Task: estimate the r²SCAN+U result for CoMnF4 (Cm).
Answer: unit cell volume (36 atoms) 415.8 Å³

Task: estimate the rVV10 result for HfZrTiS6 (P312).
Answer: unit cell volume 196.4 Å³, number of formula units Z 1 and volume per atom 21.82 Å³

Q: What does PET-OMat-S (machine-learned potential) give for Nb3CN (R3m)?
A: The unit cell volume (hexagonal axes) is 194.9 Å³ and the number of formula units Z is 3.

Q: What does GFN1-xTB (tight binding) give for SiSn (I2_12_12_1) (remark: doubtful: it relaxed to a cell whose proportions differ from the given one's by over 8%)?
A: The unit cell volume is 404.4 Å³ and the number of formula units Z is 8.

Q: What does DFT-PBEsol give for Sr2ZrSnO6 (P4/mmm)?
A: The unit cell volume (10 atoms) is 137.8 Å³.

Task: estimate the rev-vdW-DF2 result for VW3Se8 (Pmm2).
Answer: unit cell volume 244.6 Å³ and number of formula units Z 1

Q: What does r²SCAN+D3 give for Hf5Sn3 (P6_3/mcm)?
A: The unit cell volume is 344.5 Å³, the number of formula units Z is 2 and the volume per atom is 21.53 Å³.

Q: What does r²SCAN+U give for rhombohedral LaFeO3 (R-3c)?
A: The unit cell volume (hexagonal axes, Z = 6) is 364.8 Å³ and the volume per atom is 12.16 Å³.

Task: estimate the DFT-r2SCAN result for CaNi4Si4 (I4/m).
Answer: unit cell volume (Z = 2) 260.8 Å³

Task: estimate the DFT-PBEsol result for MgAg2SnS4 (I-42m).
Answer: unit cell volume 371.9 Å³ and number of atoms in the cell 16

Task: estimate the DFT-PBEsol result for ordered Mg0.25Hg0.75O (I4/mmm).
Answer: unit cell volume (16 atoms) 214.6 Å³ and volume per atom 13.41 Å³

Q: What does PET-OMat-S (machine-learned potential) give for LiNiO2 (P21/c)?
A: The unit cell volume is 68.75 Å³ and the number of formula units Z is 2.